{"compound": "C12H11BrN2O", "space_group": "P-1", "method": "r²SCAN+rVV10", "unit cell volume [Å³]": 540.0, "number of formula units Z": 2, "volume per atom [Å³]": 10.00}